Computed values

Compound & Space group & Theory & Result \\
\hline
Y-Fe compound YFe$_{3}$ & R$\bar{3}$m & revTPSS & unit cell volume (hexagonal axes, 36 atoms) 523.4 Å³ \\
cesium technetium bromide CsTcBr$_{6}$ & R$\bar{3}$m & PET-MAD-S 1.6 (machine-learned potential) & unit cell volume (hexagonal axes) 832.4 Å³; number of formula units Z 3; volume per atom 34.68 Å³ \\
potassium lanthanum titanium oxide KLaTi$_{2}$O$_{6}$ & Fm$\bar{3}$m & MACE-MPA-0 (machine-learned potential) & unit cell volume (Z = 4) 483.5 Å³ \\
Y3Sc2BN6 & P2/m & PET-OMat-S (machine-learned potential) & unit-cell volume 152.8 Å³; number of formula units Z 1; volume per atom 12.73 Å³ \\
Na$_{2}$In$_{2}$GeS$_{6}$ & Cc & PET-MAD-S 1.6 (machine-learned potential) & cell volume V 1128 Å³; number of atoms in the cell 44 \\
PON & I212121 & r2SCAN & volume of the conventional unit cell (Z = 4) 148.6 Å³ \\
titanium niobium oxide TiNbO$_{4}$ & P$\bar{4}$m2 & MACE-MPA-0 (machine-learned potential) & unit cell volume 64.54 Å³; number of atoms in the cell 6; volume per atom 10.76 Å³ \\
Ta-W-Al compound Ta$_{2}$WAl & P4/mmm & PET-MAD-S 1.6 (machine-learned potential) & unit cell volume (4 atoms) 66.63 Å³ \\